ZnK₂RbCsP₂ (space group R3m) was studied in PBEsol+U, where its volume of the unit cell (hexagonal axes, Z = 3) equals 763.9 Å³.

Within r²SCAN, manganese iron gallium nitride (Mn₂FeGaN) (space group C2/m) is found to have a unit-cell volume of 119.6 Å³, a number of atoms in the cell of 10 and a volume per atom of 11.96 Å³.

Ga₇P₂As₃Sb₂ (space group R3m) was studied in HISS, where its unit cell volume (hexagonal axes) equals 979.3 Å³, its number of formula units Z equals 3 and its volume per atom equals 23.32 Å³.

Al₄InAs₄Sb (space group R3m) was studied in PET-OMAD-S+D3(BJ) (machine-learned potential), where its unit cell volume (hexagonal axes) equals 730.8 Å³ and its number of atoms in the cell equals 30.

TeAs₂ (space group P3̄m1) was studied in MACE-MPA-0+D3(BJ) (machine-learned potential), where its volume of the unit cell equals 218.9 Å³ and its number of atoms in the cell equals 9.

strontium lanthanum iron oxide (Sr₂LaFeO₆) (space group Fm3̄m) was studied in r²SCAN (remark: not the ground state), where its volume of the unit cell equals 564.9 Å³ and its number of atoms in the cell equals 40.

3C-SiC (space group F-43m) was studied in MEAM (force field), where its unit-cell volume equals 82.85 Å³ and its number of atoms in the cell equals 8.

Within r²SCAN, cesium uranium fluoride (CsUF₆) (space group R3̄) is found to have a unit cell volume (hexagonal axes) of 454.1 Å³ and a number of atoms in the cell of 24.